[r²SCAN] Ta2O5 (tantalum pentoxide) (space group No. 59), (1 0 0) facet, terminated by Ta2O5 over Ta2O5: occupied surface-state energy relative to the VBM = 0.40 eV, isotropic surface stress f (tensile positive) = 3.7 N/m
[r²SCAN] SrCaO2 (space group No. 141), (1 0 1) facet, terminated by SrO over CaO: occupied surface-state energy relative to the VBM = 0.16 eV, depth of empty surface states below the conduction band minimum = 1.07 eV, isotropic surface stress f (tensile positive) = 1.2 N/m
[r²SCAN] tuite (tricalcium phosphate), (10-11) facet, terminated by a half layer of Ca over Ca and O: occupied surface-state energy relative to the VBM = 0.34 eV, isotropic surface stress f (tensile positive) = 0.4 N/m
[r2SCAN+rVV10] Sr3Te2Se (space group P-3m1), (10-10) surface, ending in half a plane of SrSe over SrTe: occupied surface-state energy relative to the VBM = 0.23 eV, isotropic surface stress f (tensile positive) = -0.3 N/m
[r²SCAN] clinopyroxene ZnSiO3 (space group C2/c), (110) surface, ending in O over Zn: occupied surface-state energy relative to the VBM = 0.72 eV, isotropic surface stress f (tensile positive) = 1.9 N/m
[r²SCAN] CuB2S4O16 (space group No. 2), (1 1 0) facet, terminated by O over O, SO (out of SO2), O (out of SO2), O, B, S and 2 O: occupied surface-state energy relative to the VBM = 0.69 eV, isotropic surface stress f (tensile positive) = -0.3 N/m